{"compound": "Ba2Si3O8", "space_group": "P2_1", "system": "F at the O position, at (0.15, 0.36, 0.35) on Wyckoff site 2a, growth optimized to form this defect", "method": "r2SCAN with HSE06 band edges", "defect formation energy of the +1 charge state for EF at the valence band edge [eV]": -1.52, "defect formation energy of the 0 charge state for EF at the valence band edge [eV]": 3.12, "defect formation energy of the -1 charge state for EF at the valence band edge [eV]": 6.17}
{"compound": "CaO2", "space_group": "C2/c", "system": "Ca-site vacancy, μi fixed by the host's decomposition phases", "method": "r2SCAN with HSE06 band edges", "remark": "further charges may be stable", "defect formation energy of the +1 charge state for EF at the valence band edge [eV]": 1.62, "defect formation energy of the 0 charge state for EF at the valence band edge [eV]": 2.26, "defect formation energy of the -1 charge state for EF at the valence band edge [eV]": 3.44, "defect formation energy of the -2 charge state for EF at the valence band edge [eV]": 4.96}
{"compound": "SnZnCuAgSe4", "space_group": "I-4", "system": "Ni at the Sn position, at the chemical potential limit most favorable to the defect", "method": "r2SCAN+rVV10 with HSE06 band edges", "remark": "further charges may be stable", "defect formation energy of the 0 charge state for EF at the valence band edge [eV]": 1.25, "defect formation energy of the -1 charge state for EF at the valence band edge [eV]": 1.56, "defect formation energy of the -2 charge state for EF at the valence band edge [eV]": 2.56}
{"compound": "Sn9TiO20", "space_group": "C2/m", "system": "Sn-site vacancy, most favourable growth environment for this defect, position 4i, (x, y, z) = (0.4, 0, 0.9)", "method": "r2SCAN with HSE06 band edges", "defect formation energy of the +1 charge state for EF at the valence band edge [eV]": 7.22, "defect formation energy of the 0 charge state for EF at the valence band edge [eV]": 8.57, "defect formation energy of the -1 charge state for EF at the valence band edge [eV]": 10.01, "defect formation energy of the -2 charge state for EF at the valence band edge [eV]": 11.99, "defect formation energy of the -3 charge state for EF at the valence band edge [eV]": 13.54, "defect formation energy of the -4 charge state for EF at the valence band edge [eV]": 15.82}
{"compound": "AlGa3P4", "space_group": "I-42m", "system": "Mg at the Ga position, 4d position, fractional coordinates 0, 0.5, 0.25, optimal growth conditions for forming this defect", "method": "r2SCAN with HSE06 band edges", "defect formation energy of the 0 charge state for EF at the valence band edge [eV]": 1.55, "defect formation energy of the -1 charge state for EF at the valence band edge [eV]": 1.62}
{"compound": "Cd3Se2S", "space_group": "Cc", "system": "F at the Se position, at (0.38, 0.25, 0.63) on Wyckoff site 4a, growth optimized to form this defect", "method": "r2SCAN+rVV10 with HSE06 band edges", "defect formation energy of the +1 charge state for EF at the valence band edge [eV]": -0.14, "defect formation energy of the 0 charge state for EF at the valence band edge [eV]": 1.53, "defect formation energy of the -1 charge state for EF at the valence band edge [eV]": 3.23}
{"compound": "kesterite Cu2ZnGeS4", "space_group": "I-4", "system": "N on S's site, in the growth that favours it most", "method": "r2SCAN with HSE06 band edges", "defect formation energy of the 0 charge state for EF at the valence band edge [eV]": 2.96, "defect formation energy of the -1 charge state for EF at the valence band edge [eV]": 3.05}
{"compound": "ZrHfO4", "space_group": "P-4m2", "system": "N at the O position, 2g position, fractional coordinates 0, 0.5, 0.7, growth environment where the defect forms most readily", "method": "r2SCAN with HSE06 band edges", "remark": "further charges may be stable", "defect formation energy of the +3 charge state for EF at the valence band edge [eV]": -4.21, "defect formation energy of the +2 charge state for EF at the valence band edge [eV]": -2.31, "defect formation energy of the 0 charge state for EF at the valence band edge [eV]": 2.49, "defect formation energy of the -1 charge state for EF at the valence band edge [eV]": 4.10}
{"compound": "Sc2Sr3O6", "space_group": "I4/mmm", "system": "antisite Sr on the Sc sublattice, at the chemical potential limit most favorable to the defect", "method": "r2SCAN with HSE06 band edges", "defect formation energy of the +1 charge state for EF at the valence band edge [eV]": 1.88, "defect formation energy of the 0 charge state for EF at the valence band edge [eV]": 2.53, "defect formation energy of the -1 charge state for EF at the valence band edge [eV]": 3.37}
{"compound": "SnZnCu2Se4", "space_group": "I-42m", "system": "Sb at the Sn position, at the chemical potential limit most favorable to the defect", "method": "r2SCAN with HSE06 band edges", "defect formation energy of the +1 charge state for EF at the valence band edge [eV]": 0.42, "defect formation energy of the 0 charge state for EF at the valence band edge [eV]": 0.83, "defect formation energy of the -1 charge state for EF at the valence band edge [eV]": 1.71}
{"compound": "SrTeO4", "space_group": "Pbcn", "system": "interstitial Sr, in the growth that favours it most", "method": "r2SCAN with HSE06 band edges", "remark": "further charges may be stable", "defect formation energy of the +2 charge state for EF at the valence band edge [eV]": -2.77, "defect formation energy of the +1 charge state for EF at the valence band edge [eV]": 0.59, "defect formation energy of the 0 charge state for EF at the valence band edge [eV]": 3.61}
{"compound": "ZnS", "space_group": "P3m1", "system": "Zn interstitial, at the chemical potential limit most favorable to the defect", "method": "r2SCAN with HSE06 band edges", "remark": "further charges may be stable", "defect formation energy of the +2 charge state for EF at the valence band edge [eV]": -1.27, "defect formation energy of the +1 charge state for EF at the valence band edge [eV]": 1.00, "defect formation energy of the 0 charge state for EF at the valence band edge [eV]": 3.36}
{"compound": "matlockite-type SrClF", "space_group": "P4/nmm", "system": "antisite Cl on the F sublattice, at the chemical potential limit most favorable to the defect", "method": "r2SCAN with HSE06 band edges", "remark": "further charges may be stable", "defect formation energy of the +1 charge state for EF at the valence band edge [eV]": -0.29, "defect formation energy of the 0 charge state for EF at the valence band edge [eV]": 1.10}
{"compound": "trirutile Ta2MgO6", "system": "Mg interstitial, at the chemical potential limit most favorable to the defect", "method": "r2SCAN with HSE06 band edges", "remark": "further charges may be stable", "defect formation energy of the +2 charge state for EF at the valence band edge [eV]": -5.73, "defect formation energy of the +1 charge state for EF at the valence band edge [eV]": -1.85}
{"compound": "Rh2O3(II)-type In2O3", "system": "Cl at the O position, 8d (0.15, 0.39, 0.4), at the defect's most favourable chemical potentials", "method": "r2SCAN with HSE06 band edges", "remark": "further charges may be stable", "defect formation energy of the 0 charge state for EF at the valence band edge [eV]": 1.47}
{"compound": "HgMg3S4", "space_group": "Pmn2_1", "system": "Al at the Mg position, at (0, 0.17, 0) on Wyckoff site 2a, growth optimized to form this defect", "method": "r2SCAN with HSE06 band edges", "remark": "further charges may be stable", "defect formation energy of the +1 charge state for EF at the valence band edge [eV]": -1.87, "defect formation energy of the 0 charge state for EF at the valence band edge [eV]": 0.90, "defect formation energy of the -1 charge state for EF at the valence band edge [eV]": 4.33, "defect formation energy of the -2 charge state for EF at the valence band edge [eV]": 7.82, "defect formation energy of the -3 charge state for EF at the valence band edge [eV]": 10.96}